Q: What does PET-OMAD-S (machine-learned potential) give for the (11-20) face of AlB2P2As (space group P3m1, #156) (film 7.0 angstroms in thickness)?
A: The surface energy per unit area is 1.06 J m-2.

Q: What does r2SCAN+U give for V3As4O15 (space group Cm, #8)?
A: The largest site-resolved magnetic moment is 1.54 μ_B, the saturation magnetization is 0.00 T and the energy change from FM to the most stable non-FM ordering is -2 meV per magnetic atom.